DFT results

r2SCAN gives Ba$_3$Li$_3$CdAu$_4$ (Cm, no. 8) a conventional cell volume (22 atoms) of 582.0 Å³.
r2SCAN gives Mn$_{31}$TcN$_{32}$ (I4/mmm, no. 139) a unit cell volume of 1183 Å³ and a number of atoms in the cell of 128.
r2SCAN gives In$_2$O(PO$_4$) (P$\bar{1}$, no. 2) a unit cell volume (Z = 2) of 200.6 Å³ and a volume per atom of 12.54 Å³.
PBE+U predicts that Cs$_6$Gd$_4$Hg$_{12}$Tl (Immm, no. 71) has a unit cell volume of 1667 Å³, a number of formula units Z of 2 and a volume per atom of 36.24 Å³.
B3LYP predicts that Ga$_4$AlAs$_2$Sb$_3$ (Cm, no. 8) has a conventional cell volume (20 atoms) of 552.9 Å³ and a volume per atom of 27.64 Å³.
PET-MAD-S 1.6 (machine-learned potential) gives Ag$_{12}$Sn$_3$Sb (Fmm2, no. 42) a unit cell volume of 1218 Å³ and a number of atoms in the cell of 64.
PBE predicts that iron palladium (FePd) (R$\bar{3}$m, no. 166) has a volume of the unit cell (hexagonal axes) of 83.66 Å³ and a number of atoms in the cell of 6.
PET-OMAD-S (machine-learned potential) gives Be$_2$CdZn$_2$S$_5$ (R3m, no. 160) a unit-cell volume (hexagonal axes, Z = 3) of 544.0 Å³ and a volume per atom of 18.13 Å³.
CHGNet 0.3.0 (machine-learned potential) gives W$_3$MoGe$_3$Si$_5$ (Cm, no. 8) a conventional cell volume of 348.2 Å³ and a number of atoms in the cell of 24.
rigid-ion Morse (force field) predicts that Sr$_2$TiZrO$_6$ (P4mm, no. 99) (remark: doubtful) has a volume of the conventional unit cell (10 atoms) of 132.1 Å³.
r2SCAN gives NdCoSi$_2$ (Cmcm, no. 63) a unit-cell volume (Z = 4) of 274.1 Å³ and a volume per atom of 17.13 Å³.
r2SCAN predicts that MnCo$_{20}$Al$_2$B$_7$ (Fm$\bar{3}$m, no. 225) has a unit cell volume (Z = 4) of 1140 Å³ and a volume per atom of 9.500 Å³.